Simulation summary

cubic RuPt<sub>7</sub> intermetallic [No. 225] by PBEsol+DMFT => electronic specific-heat coefficient γ 37.512 mJ/(mol K²)
orthorhombic yttrium iron silicide YFe<sub>2</sub>Si<sub>2</sub> [No. 69] by PBEsol+DMFT => electronic specific-heat coefficient γ 14.285 mJ/(mol K²)
Mo2Au [I4/mmm], at 5 GPa by PBEsol+DMFT => electronic specific-heat coefficient γ 5.679 mJ/(mol K²)
monoclinic zirconium vanadium tin selenide ZrV<sub>2</sub>SnSe<sub>8</sub> [No. 5] by PBEsol+DMFT => electronic specific-heat coefficient γ 43.84 mJ/(mol K²)
tetragonal YRh<sub>2</sub>GaSn intermetallic [No. 129] by PBEsol+DMFT => electronic specific-heat coefficient γ 7.570 mJ/(mol K²)
orthorhombic tantalum nickel telluride TaNi<sub>2</sub>Te<sub>2</sub> [No. 62], two-dimensional structure, 1 layer by PBEsol+DMFT => electronic specific-heat coefficient γ 5.930 mJ/(mol K²)
YMn2Cd [R3m] by PBEsol+DMFT => electronic specific-heat coefficient γ 29.304 mJ/(mol K²)
orthorhombic Hf<sub>2</sub>TiSnZn<sub>2</sub>N<sub>2</sub> [No. 38] by PBEsol+DMFT => electronic specific-heat coefficient γ 12.160 mJ/(mol K²)
cubic nickel silver selenide Ni<sub>4</sub>AgSe<sub>8</sub> [No. 216] by PBEsol+DMFT => electronic specific-heat coefficient γ 23.57 mJ/(mol K²)
tetragonal TiCo<sub>8</sub> intermetallic [No. 139] by PBEsol+DMFT => electronic specific-heat coefficient γ 101.16 mJ/(mol K²)
rhombohedral CrB<sub>2</sub> (chromium diboride) [No. 166], (11-20) surface plane, 5.8 Å film by PBEsol+DMFT => electronic specific-heat coefficient γ 9.543 mJ/(mol K²)
tetragonal VCuIn intermetallic [No. 129] by PBEsol+DMFT => electronic specific-heat coefficient γ 4.587 mJ/(mol K²)
infinite-layer SrCuO<sub>2</sub>, -1.5% uniaxial strain along [001] by PBEsol+DMFT => electronic specific-heat coefficient γ 2.824 mJ/(mol K²)
rhombohedral tantalum vanadium nitride TaV<sub>2</sub>N<sub>3</sub> [No. 155] by PBEsol+DMFT => electronic specific-heat coefficient γ 1.128 mJ/(mol K²)
trigonal zirconium tantalum vanadium nitride Zr<sub>2</sub>TaVN<sub>4</sub> [No. 156] by PBEsol+DMFT (remark: doubtful: differences from other cells or methods may come from unequal k-meshes, smearings or other settings) => electronic specific-heat coefficient γ 12.376 mJ/(mol K²)
trigonal HfTaFe<sub>4</sub> intermetallic [No. 164] by PBEsol+DMFT => electronic specific-heat coefficient γ 52.842 mJ/(mol K²)